Simulation summary

According to HSE06, CuMnBr6 (space group P-1) has a magnitude of the largest Mn magnetic moment within atomic spheres of 3.93 μB.
According to HSE06, CuCrTiS4 (space group P2/m) has a calculated band gap of 0.46 eV.
According to r2SCAN with HSE06 band edges, V(Ti) in ordered Hf0.5Ti0.5O2 (space group P-1) has a number of unpaired electrons in the +1 charge state of 1, a number of unpaired electrons in the -1 charge state of 1, a number of unpaired electrons in the -2 charge state of 0.00 and a number of unpaired electrons in the -4 charge state of 0.00.
At the r2SCAN+rVV10 level, Y4Se2S(10-11) surface (space group R-3m) (outermost layer half a plane of S, subsurface Y) shows an outward shift δz of outer S atoms with respect to mid-slab of 0.01 Å.
At the r2SCAN level, Ga5P2AsSb2 (space group Imm2) shows a m_e* of 0.07 m_e.
At the r2SCAN level, Ir19Al16Si26 (space group I4/mmm) shows a volumetric mass density of 8.70 g/cm3, a cohesive energy of 5.79 eV/atom and a density of states at the Fermi energy of 0.28 per eV per atom.
According to PET-OMat-S (machine-learned potential), Cd3Zn2S3Se2 (space group R3m) has a mean atomic volume of 25.1 A^3/atom.
According to r2SCAN+U, cobalt pyroborate (Co2B2O5) (space group P-1) has an elastic constant C24 of 5.4 GPa, an elastic constant C25 of 5.1 GPa, an elastic constant C26 of -42.2 GPa, an elastic constant C34 of 20.5 GPa, an elastic constant C35 of 28.7 GPa and an elastic constant C36 of 3.2 GPa.
According to r2SCAN, Co2PdSe4 (space group C2/m) has a mean atomic volume of 17.7 A^3/atom.
At the r2SCAN+rVV10 level, the LaMg2 (100) [Fd-3m]/InP (110) [F-43m] interface shows a shortest distance across the interface of 2.58 Å and an interface dipole of -1.54 eV.
According to PBEsol, Ni3CuAl2(110) surface (space group P4/mmm) (8.2 Å thick layer) has an electronic density of states near the Fermi level (within about 0.2 eV) of 0.510 states/eV per atom.
At the r2SCAN+rVV10 level, TlBaAsS4 (space group P21/m) (absolute temperature 300 K) shows a lattice thermal conductivity along the a axis of 0.41 W/mK, a κ_L,b of 0.60 W/mK and a κ_lat (c axis) of 0.44 W/mK.
According to r2SCAN+rVV10, Eu4Bi2O (space group I4/mmm) has a total magnetic moment per atom of 4.00 Bohr magnetons per atom.
At the r2SCAN+rVV10 level, Zr-La-O glass (cation ratio Zr:La = 80:20) (remark: a learned potential made the glass) shows a harmonic specific heat at 100 K of 0.175 J/g·K, a harmonic specific heat at 150 K of 0.269 J/g·K, a harmonic specific heat at 200 K of 0.340 J/g·K, a harmonic specific heat at 250 K of 0.391 J/g·K, a harmonic specific heat at 300 K of 0.428 J/g·K and a harmonic specific heat at 400 K of 0.473 J/g·K.
According to r2SCAN, La4Sn2Si (space group C2/m) has a zz component of the Sn electric-field-gradient tensor in its principal axis system of 20.2 ×10²¹ V/m², an EFG asymmetry parameter η at the Sn site of 0.26, a zz component of the Si electric-field-gradient tensor in its principal axis system of 3.28 ×10²¹ V/m² and an EFG asymmetry parameter η at the Si site of 0.06.
According to r2SCAN+rVV10, IGZO glass (Zn:In:Ga = 50:29:21) (remark: a learned potential made the glass) has a harmonic specific heat at 100 K of 0.205 J/g·K, a harmonic specific heat at 150 K of 0.292 J/g·K, a harmonic specific heat at 200 K of 0.358 J/g·K, a harmonic specific heat at 250 K of 0.406 J/g·K, a harmonic specific heat at 300 K of 0.440 J/g·K and a harmonic specific heat at 400 K of 0.483 J/g·K.
At the r2SCAN level, Pd3Au2B (space group Immm) shows a Fermi-level DOS projected onto Pd 4d orbitals (per eV per Pd atom) of 0.21, a Fermi-level DOS projected onto Au 5d orbitals (per eV per Au atom) of 0.099 and a Fermi-level DOS projected onto B 2p orbitals (per eV per B atom) of 0.24.
According to r2SCAN+rVV10 and r2SCAN, RbAgHfTe3 (space group P21/m) has a strongest infrared line wavenumber of 96 1/cm, a highest infrared intensity among the vibrational modes of 428 km/mol, a summed IR intensity ΣI_IR of 926 km/mol and a largest ω_LO among the polar modes of 184 1/cm.
According to r2SCAN, Sr2CePuN4 (space group P2/m) has a maximum integrated spin magnetization within an atomic sphere of 3.71 μB.
At the r2SCAN level, Ca2PtIn6 (space group P-3m1) shows a L* value of 83, an a* coordinate in CIELAB color space of 5, a CIELAB b* of 5 and a chroma in the CIE L*a*b* colour space of 7.
According to HSE06, Ba2CuTeO6 (space group I4/mmm) has a calculated minimum direct energy gap of 3.09 eV and a calculated band-gap energy (incl. SOC) of 2.95 eV.
At the r2SCAN level, AgCd2AlS4 (space group I-42m) (remark: signs depend on the cell's orientation) shows an electro-optic coefficient r41 of 2.79 pm/V and an electro-optic coefficient r63 of 2.47 pm/V.
At the r2SCAN+rVV10 level, RbRhNpSe3 (space group P21/m) shows a Fermi-level DOS projected onto Rh 4d orbitals (per eV per Rh atom) of 0.60, a Fermi-level DOS projected onto Np 6d orbitals (per eV per Np atom) of 0.096, a Fermi-level DOS projected onto Np 5f orbitals (per eV per Np atom) of 0.64 and a Fermi-level DOS projected onto Se 4p orbitals (per eV per Se atom) of 0.18.
According to PBEsol, NiPdGe (space group P63/mmc) has a G of 52 GPa and a modulus of elasticity in tension of 143 GPa.